CoI2O6 (P21) by MS0 => maximum atom-resolved spin moment 2.703 Bohr magnetons
Cs$_2$Hg$_6$S$_7$ (cesium mercury sulfide) (P4$_2$nm) by HSE06 hybrid DFT => computed direct band gap 1.53 eV, computed SOC-corrected band gap 1.52 eV, computed direct gap E$_g$,dir with spin-orbit coupling included 1.52 eV; vs experimental value: band gap = 1.61 eV, band gap = 1.63 eV (tetragonal)
double perovskite Sr$_2$ScSbO$_6$ (P2$_1$/c), Li dopant on a Sr site by r2SCAN with HSE06 band edges => zero-phonon transition energy for electron capture by the q = 0 defect 4.80 eV, relaxation energy for electron capture in charge state 0 1.11 eV, mean phonon energy E$_{ph}$ for capture of an electron by the 0 charge state 57 meV, lower bound on the HR factor for electron capture at charge 0 19.5, classical electron capture barrier for charge state 0 3.09 eV, PL peak position for radiative electron capture by the 0 charge state 3.69 eV
hexagonal TiB$_2$, biaxial ε$_∥$ = -1.2%, (10-10) plane by HSE06 hybrid DFT => lowest optical phonon frequency at Γ (imaginary shown as negative) 548.7 cm-1
Na$_2$Cr$_2$O$_7$ (sodium chromium oxide) (P-3), (11-20) facet by r2SCAN+rVV10 (remark: the crystal distorts in a learned potential) => surface ionisation energy I at the semilocal level 7.26 eV, surface electron affinity E$_{ea}$ calculated with a semilocal XC functional 5.50 eV
Ca-Au-Pb compound Ca$_5$AuPb$_4$ (P4/mmm) by r2SCAN meta-GGA => average volume of calcium atoms by Bader partitioning 15.4 Å^3, average volume of gold atoms by Bader partitioning 34.7 Å^3, average volume of lead atoms by Bader partitioning 42.8 Å^3
Ca8In2Sn (C2/m) by r2SCAN meta-GGA => Ca–In nearest-neighbor distance 3.21 Å, Ca–Sn nearest-neighbor distance 3.23 Å
Ca$_2$NdRuO$_6$ (calcium neodymium ruthenium oxide) (Pc) by r2SCAN+rVV10 => V/N 13 Å³ per atom